First-principles data

DFT-r2SCAN gives ZrTe3 [P2_1/m] (wavelength: 633, thickness: 10) a least plasma energy over polarisations of 0.94 eV, a reflectance at 633 nm of 41 %, a plasmonic quality −ε1/ε2 at 633 nm of 0.00, a lightness L* of 67, a redness a* of 4 and a yellowness b* of 2.
DFT-r2SCAN gives ordered K0.5Li2.5Sn [R-3m] a least plasma energy over polarisations of 3.07 eV, a share of sunlight that a flat surface absorbs of 50 %, a plasmonic quality −ε1/ε2 at 633 nm of 0.00, a reflectance at 633 nm of 17 %, a contrast of the reflectance between polarisations at 633 nm of 10 points and a ratio of the second-greatest to the greatest of the three principal plasma energies of 1.
DFT-PBEsol gives TiReTc [P-3m1] (wavelength: 633, thickness: 10) a least plasma energy over polarisations of 5.03 eV, a ratio of the second-greatest to the greatest of the three principal plasma energies of 0.93, a reflectance at 633 nm of 63 %, a plasmonic quality −ε1/ε2 at 633 nm of 0.00, a lightness L* of 83 and a redness a* of 1.
DFT-r2SCAN gives RbBaBiBr2 [P4/nmm] a least plasma energy over polarisations of 0.01 eV, a share of sunlight that a flat surface absorbs of 51 %, a plasmonic quality −ε1/ε2 at 1064 nm of 6.24, a reflectance at 1064 nm of 69 % and a contrast of the reflectance between polarisations at 1064 nm of 74 points.